DFT results

Crystal  Space group  Theory  Result
K2LaInBr6  P21/c  r2SCAN+rVV10  mean Bader basin volume (K) 22.5 Å³; mean Bader basin volume (La) 21.6 Å³; mean Bader basin volume (In) 31.1 Å³; mean Bader basin volume (Br) 43.7 Å³
ScTaFe2  Fm-3m  r2SCAN  mean Bader basin volume (Sc) 9.6 Å³; mean Bader basin volume (Ta) 16.3 Å³; mean Bader basin volume (Fe) 15.9 Å³
tetragonal BaMn2As2  I4/mmm  r2SCAN  mean Bader basin volume (Ba) 27.6 Å³; mean Bader basin volume (Mn) 14.1 Å³; mean Bader basin volume (As) 30.5 Å³
monoclinic SrAg2SnSe2S2  C2  r2SCAN+rVV10  mean Bader basin volume (Ag) 21.4 Å³; mean Bader basin volume (Sr) 20.2 Å³; mean Bader basin volume (Sn) 18.1 Å³; mean Bader basin volume (Se) 31.2 Å³; mean Bader basin volume (S) 28.0 Å³
tetragonal ordered YMg0.75Cd0.25  P4/mmm  r2SCAN  mean Bader basin volume (Y) 22.3 Å³; mean Bader basin volume (Mg) 30.8 Å³; mean Bader basin volume (Cd) 36.9 Å³
tetragonal Cu2AsSe4  P-42m  r2SCAN  mean Bader basin volume (Cu) 14.6 Å³; mean Bader basin volume (As) 18.4 Å³; mean Bader basin volume (Se) 27.8 Å³
MnCoZn  I4mm  r2SCAN  mean Bader basin volume (Mn) 11.7 Å³; mean Bader basin volume (Co) 12.9 Å³; mean Bader basin volume (Zn) 13.0 Å³
monoclinic PuCBr  C2/m  r2SCAN+rVV10  mean Bader basin volume (Pu) 19.3 Å³; mean Bader basin volume (C) 12.3 Å³; mean Bader basin volume (Br) 33.5 Å³
tetragonal La2Ir3AlSi4  P-4m2  r2SCAN  mean Bader basin volume (La) 19.8 Å³; mean Bader basin volume (Ir) 24.3 Å³; mean Bader basin volume (Al) 7.8 Å³; mean Bader basin volume (Si) 14.9 Å³
monoclinic Ga2Se2S  Cc  r2SCAN  mean Bader basin volume (Ga) 13.9 Å³; mean Bader basin volume (Se) 31.8 Å³; mean Bader basin volume (S) 28.5 Å³
orthorhombic LaCuAl2  Cmcm  r2SCAN  mean Bader basin volume (La) 23.4 Å³; mean Bader basin volume (Cu) 24.8 Å³; mean Bader basin volume (Al) 18.0 Å³
LiBeN2H5F4  Pna21  r2SCAN  mean Bader basin volume (Li) 3.0 Å³; mean Bader basin volume (Be) 1.3 Å³; mean Bader basin volume (N) 13.4 Å³; mean Bader basin volume (H) 2.6 Å³; mean Bader basin volume (F) 16.1 Å³
orthorhombic CsBaPO4  Pnma  r2SCAN  mean Bader basin volume (Cs) 30.3 Å³; mean Bader basin volume (Ba) 24.8 Å³; mean Bader basin volume (P) 2.8 Å³; mean Bader basin volume (O) 16.0 Å³
cubic ordered Sr0.5Ca0.5Pt2  F-43m  r2SCAN  mean Bader basin volume (Sr) 16.4 Å³; mean Bader basin volume (Ca) 13.0 Å³; mean Bader basin volume (Pt) 21.6 Å³
monoclinic Zr2(PO4)2(SeO4)  Cc  r2SCAN  mean Bader basin volume (Zr) 10.1 Å³; mean Bader basin volume (P) 2.8 Å³; mean Bader basin volume (Se) 8.1 Å³; mean Bader basin volume (O) 17.3 Å³
La6Ru2Zn  C2/m  r2SCAN  mean Bader basin volume (La) 29.4 Å³; mean Bader basin volume (Ru) 26.4 Å³; mean Bader basin volume (Zn) 35.4 Å³